Calculated properties

## orthorhombic Y3AuO (Pnma), temperature: 300
HSE06 results
share of the heat-carrying phonons' scattering that is by four-phonon collisions at 300 K by the Boltzmann equation in HSE06: 4.4 %
free path beyond which half of the heat is carried at 300 K by the Boltzmann equation in HSE06: 33.4 nm

## Ta2VRu5 (Pbam), (100) surface, 8.0 Å film
HSE06 results
work function: 4.09 eV

## tetragonal FePt2In (P4/mmm)
WC results
remark: not the ground state
density of states within about 0.2 eV of the Fermi level: 0.712 states/eV per atom
mean Fermi velocity: 3.934 10⁵ m/s
spin polarisation near the Fermi level: -59.03 %
largest spin moment on one atom: 3.035 μB

## orthorhombic LiBi3O4I2 (Amm2)
r2SCAN results
calculated band gap: 2.25 eV

## Na3AgSn2O6 (C2/m)
r2SCANh results
volume: 12.3 Å³/atom

## HfTi2Pt9 (P4/mmm)
r2SCAN results
resistivity times mean free path along worst axis: 64.3 ×10⁻¹⁶ Ω m²

## cubic Ag3CrO4F (P-43m)
r2SCAN results
electron density of states mass: 4.3 m_e
effective density of conduction states at 300 K: 2.2e+20 per cm³
distance to the next conduction band: 0.00 eV
hole mass: 1.4 m_e
hole density of states mass: 3.1 m_e
effective density of valence states at 300 K: 1.4e+20 per cm³

## Sr2MgIrO6 (Fm-3m)
r2SCAN results
electron density of states mass: 1.5 m_e
effective density of conduction states at 300 K: 4.5e+19 per cm³
distance to the next conduction band of its spin: 0.59 eV
hole mass: 1.9 m_e
hole density of states mass: 3.0 m_e
effective density of valence states at 300 K: 1.3e+20 per cm³

## Y3Sc3Ga2N8 (R3m)
PBEsol results
electron effective mass: 0.30 m_e

## rhombohedral SrCaNCl (R3m)
optB86b-vdW+U results
volume: 20.6 Å³/atom

## monoclinic ordered CdSnAs0.5P1.5 (C2)
r2SCAN+rVV10 results
calculated least direct gap: 0.60 eV
calculated band gap with spin-orbit coupling: 0.58 eV

## rhombohedral MgMnSc4S8 (R3m), at 300 kelvin
r2SCAN results
lattice thermal conductivity: 4.6 W/(m K)
isotopically pure lattice thermal conductivity: 4.6 W/(m K)
lattice thermal conductivity in 100 nm grains: 2.7 W/(m K)
lattice thermal diffusivity: 2.7 mm²/s
isochoric heat capacity: 1.72 MJ/(m³ K)
heat capacity weighted anharmonic linewidth percent of frequency: 1.7

## monoclinic Mg3PdGa3 (C2/m)
r2SCAN results
resistivity times mean free path along worst axis: 29.4 ×10⁻¹⁶ Ω m²

## glassy 94.2SiO2·5.8La2O3
r2SCAN+rVV10 results
remark: a learned potential made the glass; this method failed its lab check; its conductivities tend to be low
Allen-Feldman thermal conductivity at 300 K: 0.857 W/(m K)
thermal diffusivity at 300 K: 0.493 mm²/s

## tetragonal C4A3$ (Ca4Al6O12(SO4)) (I-4)
r2SCAN results
field gradient Vzz (Ca): 2.82 ×10²¹ V/m²
field gradient's asymmetry (Ca): 0.47
quadrupole coupling size (Ca): 2.78 MHz
highest NQR line (Ca): 0.583 MHz
field gradient Vzz (S): -0.172 ×10²¹ V/m²
field gradient's asymmetry (S): 0.00

## MAX-phase V2GaC
r2SCAN results
formation energy: -0.59 eV/atom

## Bi2CuS4 (Pnma)
r2SCAN+rVV10 results
electrons per atom (filled shells, Bi 6s): 1.9
band centre from the Fermi level (filled shells, Bi 6s): -10.16 eV
electrons per atom (filled shells, Bi 6p): 2.2
electrons per atom (filled shells, Cu 3d): 9.6
band centre from the Fermi level (filled shells, Cu 3d): -2.11 eV
electrons per atom (filled shells, S 3p): 4.7

## orthorhombic LaPt2Si (Cmcm)
r2SCAN results
bulk modulus: 134 GPa

## orthorhombic ordered Hf1.5Zr0.5Ni (Fmm2)
r2SCAN results
electrons per atom (filled shells, Hf 5d): 3.1
band centre from the Fermi level (filled shells, Hf 5d): -1.73 eV
electrons per atom (filled shells, Zr 4d): 3.2
band centre from the Fermi level (filled shells, Zr 4d): -1.64 eV
electrons per atom (filled shells, Ni 3d): 8.8
band centre from the Fermi level (filled shells, Ni 3d): -2.42 eV

## Sn3CGe2 (P-4m2)
HSE06 results
density of states within about 0.4 eV of the Fermi level: 0.075 states/eV per atom

## rhombohedral Sr2Au6Ga3 (R-3c)
r2SCAN results
states at the Fermi level: 0.28 per eV per atom

## tetragonal Mn3Co4Al (I4/mmm)
r2SCAN results
density: 7.79 g/cm³
energy above competing phases: 45 meV/atom
cohesive energy: 4.25 eV/atom
states at Fermi level: 0.52 per eV per atom

## C8H12N6O4 (P21/c)
r2SCAN+rVV10 results
mean Bader charge (C): 0.95 e
mean Bader charge (H): 0.28 e
mean Bader charge (O): -1.26 e
mean Bader charge (N): -0.99 e

## NaFeO3 (R-3)
r2SCAN+U results
hole mass (in the ab plane): 2.1 m_e
hole mass (along c): 48 m_e